DFT results

With r²SCAN+rVV10, we obtain for the (100) surface of Cd4Te3S [Pmm2] (ending in Cd2TeS over Cd2Te2, from the bulk band edges) a surface electron affinity of 4.51 eV.

With HSE06, we obtain for the NASICON-type MnTi4(PO4)6 (0001) surface (terminated by Ti over 3 O, from the bulk band edges) a surface electron affinity of 4.59 eV.

Calculations on the (110) surface of CsSnS3 [P-1] (7.2 Å film) with r2SCAN yield a surface electron affinity of 2.87 eV.

With r²SCAN+U, we obtain for the Ni4TiGeO8 (111) surface [F-43m] (terminated by half a layer of Ni over 4 O and Ge, from the bulk band edges) a surface electron affinity of 1.78 eV.

With r2SCAN, we obtain for the (100) surface of half-Heusler YPdSb [F-43m] (ending in Pd over YSb, from the bulk band edges) a surface electron affinity of 3.40 eV.

With HSE06, we obtain for the (11-20) surface of Ca10Al6Ge9 [R-3m] (ending in Ca over Ge, from the bulk band edges) a surface electron affinity of 3.26 eV.

Calculations on a nanosheet of ZrS2 [R-3m] (3-layer slab) with MS2 yield a surface electron affinity of 5.34 eV.

Calculations on the (100) surface of In5Cl3I2 [C2/m] (12.7 Å film) with WC yield a surface electron affinity of 3.14 eV.

With r2SCAN, we obtain for the Gd4Al4O11 (100) surface [Pm] (terminated by 2 O over O, Gd2Al2, O, 2 O, 2 O and O, from the bulk band edges) a surface electron affinity of 2.21 eV.

With HSE06, we obtain for the CuSnF6 (032) surface [P-1] (terminated by 3 F over CuSn, from the bulk band edges) a surface electron affinity of 5.64 eV.

With r2SCAN, we obtain for the (100) surface of YInO3 [Pnma] (ending in 2 O over YO, from the bulk band edges) a surface electron affinity of 2.81 eV.

Calculations on the (001) surface of Ca2WO5 [C2] (10.7 Å film) with HSEsol yield a surface electron affinity of 1.35 eV.

Calculations on a nanosheet of In2Ga4Te3S3 with HSE06 (remark: doubtful) yield an electron affinity of 3.88 eV.

With optB86b-vdW, we obtain for a nanosheet of Sn2O3 [R-3] (2-layer slab) a surface electron affinity of 2.72 eV.

Measurements on Y2O3 (Ia-3) find a surface electron affinity of 1.84 eV. With HSE06, we obtain for the (100) surface of Gd2S3-type Y2O3 [Pnma] (ending in O over 2 O, from the bulk band edges) a surface electron affinity of 2.83 eV.

Calculations on the ordered Sc0.5Al0.5N (010) surface [Pmc21] (terminated by ScN over Al, from the bulk band edges) with r2SCAN yield a surface electron affinity of 0.44 eV.